When an interstitial H atom ($\mathrm{H_{i}}$) in A-lanthanum oxide is calculated with r²SCAN, the metastable transition level ε(0/+1) measured from the VBM is 3.93 eV and the metastable transition level ε(-1/0) measured from the VBM is 1.16 eV.
When the Ta-Mg pair ($\mathrm{Ta_{Hf}}$–$\mathrm{Mg_{Hf}}$) in HfO$_{2}$ (hafnium oxide) in Pca2$_{1}$, No. 29 is calculated with HSE (remark: the host may rearrange around Mg_Hf–Ta_Hf(+1)), the metastable transition level ε(0/+1) measured from the VBM is 1.48 eV and the metastable transition level ε(0/+1) measured down from the CBM is 4.60 eV.
When the Sn-S pair ($\mathrm{Sn_{Ga}}$–$\mathrm{S_{O}}$) in β-gallium oxide in C2/m, No. 12 is calculated with r²SCAN (remark: S_O–Sn_Ga(+5) may not be converged), the metastable transition level ε(+4/+5) measured from the VBM is 0.42 eV.
We ran r²SCAN on Ga on Zr's site next to Sc on Zr's site in monoclinic ZrO2 in P21/c and found that its metastable transition level ε(-2/-1) measured from the VBM is 0.43 eV.